First-principles data

compound & symmetry & theory & result \\
\hline
V₂Al & P4₂/mnm & PBE & volume of the unit cell 418.9 Å³; number of formula units Z 10 \\
body-centered tetragonal In & - & PBEsol & volume of the unit cell (2 atoms) 51.33 Å³; volume per atom 25.67 Å³ \\
Ti₂TaWN₂ & P4mm & r2SCAN+SOC & volume of the unit cell 73.61 Å³; number of formula units Z 1 \\
LaY₂ScP₄ & P2/m & r²SCAN & volume of the unit cell (8 atoms) 185.8 Å³ \\
Mo₃W & Fm3̄m & PET-OMAD-S (machine-learned potential) & volume of the unit cell 246.8 Å³; number of formula units Z 4 \\
ErNiRu & Imma & r²SCAN & volume of the unit cell (Z = 4) 191.5 Å³ \\
Nb4Mn2Be5Si & Amm2 & r²SCAN & volume of the unit cell 304.3 Å³; number of formula units Z 2 \\
HfZrSn₂Se₈ & I4̄m2 & r²SCAN & volume of the unit cell (24 atoms) 662.4 Å³ \\
CsCoS₂ & Immm & PBEsol & volume of the unit cell 412.5 Å³; number of formula units Z 4 \\
W3ZrO8 & P2/m & r²SCAN & volume of the unit cell 138.2 Å³; number of atoms in the cell 12 \\
BaPtInSn₂ & Imm2 & HSE06 & volume of the unit cell (10 atoms) 269.6 Å³ \\
K₂PtS₂ & Cmc2₁ & PBEsol & volume of the unit cell (20 atoms) 486.7 Å³; volume per atom 24.33 Å³ \\
CsCl-type IrAl & - & LDA & volume of the unit cell (Z = 1) 26.18 Å³; volume per atom 13.09 Å³ \\
Mg₂TlZn & F4̄3m & PBEsol+D3(BJ)-ATM & volume of the unit cell 320.4 Å³; number of formula units Z 4 \\
Lu₃TaN₄ & Cmmm & r²SCAN & volume of the unit cell 196.8 Å³; number of formula units Z 2 \\
C₂₂H₁₄N₄O₄ & P1̄ & r2SCAN+rVV10 & volume of the unit cell 444.4 Å³; number of atoms in the cell 44 \\
half-Heusler TaCoSb & - & r²SCAN & volume of the unit cell (12 atoms) 208.2 Å³; volume per atom 17.35 Å³ \\
NbRuMo₆ & P4/mmm & r²SCAN & volume of the unit cell 125.6 Å³; number of formula units Z 1 \\
Sr₄HgSn₂ & R3̄m & r²SCAN & volume of the unit cell (hexagonal axes) 777.4 Å³; number of formula units Z 3 \\
NaCa₂Cu₃Sb₃ & P6₃22 & r²SCAN & volume of the unit cell 425.3 Å³; number of atoms in the cell 18 \\
BiTcO₄ & Cmcm & r²SCAN & volume of the unit cell (Z = 4) 316.6 Å³ \\
BaSr5S2Te2Se2 & Pm & SevenNet-0 (machine-learned potential) & volume of the unit cell 401.5 Å³; number of atoms in the cell 12; volume per atom 33.46 Å³ \\
TiVN & P4/nmm & r2SCAN+rVV10 & volume of the unit cell (6 atoms) 65.46 Å³; volume per atom 10.91 Å³ \\
vacancy-ordered double perovskite Rb₂WCl₆ & Fm3̄m & PET-MAD-S 1.6 (machine-learned potential) & volume of the unit cell 972.9 Å³; number of atoms in the cell 36 \\
NbTe₂Br₂ & C2/m & r2SCAN+D4 & volume of the unit cell (20 atoms) 598.0 Å³; volume per atom 29.90 Å³ \\
AgHfPd & P4/nmm & PBEsol & volume of the unit cell 104.2 Å³; number of atoms in the cell 6; volume per atom 17.36 Å³ \\
C₂H & R3̄m & HSE06+D3 & volume of the unit cell (hexagonal axes, Z = 6) 108.0 Å³ \\
TlPbPS4 & Pnma & r2SCAN+rVV10 & volume of the unit cell (28 atoms) 700.8 Å³ \\
LuRu2Si2 & I4/mmm & LAK & volume of the unit cell 164.2 Å³; number of formula units Z 2; volume per atom 16.42 Å³ \\
CaTlSbBr2Cl4 & C2 & r²SCAN & volume of the unit cell 614.4 Å³; number of atoms in the cell 18; volume per atom 34.13 Å³ \\
CaCdBr₄ & P2/m & PET-OMat-S+D3(BJ) (machine-learned potential) & volume of the unit cell 183.0 Å³; number of formula units Z 1 \\
L21 Fe₂VSn & - & optB88-vdW & volume of the unit cell 216.2 Å³; number of formula units Z 4 \\